Calculated properties

ZnAl2SnN4 in Pm; r2SCANh; unit cell volume (8 atoms): 94.72 Å³
monoclinic gallium sesquisulfide in Cm, No. 8; Hartree-Fock; unit cell volume (Z = 4): 535.6 Å³; volume per atom: 26.78 Å³
monoclinic CdPbSTe in Cm, No. 8; SevenNet-0 (machine-learned potential); unit cell volume: 219.8 Å³; number of formula units Z: 2
tetragonal Pt9RuW2 in P4/mmm, No. 123; r2SCAN-L; unit cell volume (12 atoms): 186.2 Å³
trigonal Nb2TiC3 in P-3m1, No. 164; r²SCAN; unit cell volume: 65.40 Å³; number of formula units Z: 1
NaZn2AlS4 in I-42m; r2SCAN+rVV10; unit cell volume: 333.3 Å³; number of atoms in the cell: 16
monoclinic InPd2Ca2 in C2/c, No. 15; r2SCAN+rVV10; unit cell volume (20 atoms): 451.8 Å³
SiO2 in C2; DFT-LDA; unit cell volume: 396.7 Å³; number of formula units Z: 8; volume per atom: 16.53 Å³
cubic CaSrBa2 in F-43m, No. 216; r2SCAN+SOC; unit cell volume (16 atoms): 898.7 Å³
tetragonal PtOsLaSi2 in I-4m2, No. 119; r2SCAN+rVV10; unit cell volume: 177.1 Å³; number of atoms in the cell: 10
trigonal Ag3Rb5 in P3m1, No. 156; PET-OMat-S (machine-learned potential); unit cell volume (Z = 1): 472.0 Å³
rhombohedral InPb2KBr6 in R3, No. 146; r2SCAN+rVV10; unit cell volume (hexagonal axes, Z = 3): 1113 Å³